First-principles data

crystal; symmetry; system; method; density of states within about 0.4 eV of the Fermi level [states/eV per atom]
Y8C2BiAs3; Amm2, orthorhombic; on the lattice of Y8C2BiSb3; r2SCAN+SOC; 0.717